## SrMg₂Sb₂O₈ (space group R3̄)
PBEsol+D3(BJ) results
volume of the unit cell (hexagonal axes): 499.6 Å³
number of formula units Z: 3

## Ta₇C₃ (space group P6₃)
r²SCAN results
unit cell volume (20 atoms): 287.4 Å³

## Mg₂CdHgZn₂Te₆ (space group P2)
PET-OMat-S (machine-learned potential) results
unit cell volume (12 atoms): 357.5 Å³

## Mg2Pd4Pt2P (space group I4/mmm)
r²SCAN results
cell volume (Z = 2): 288.2 Å³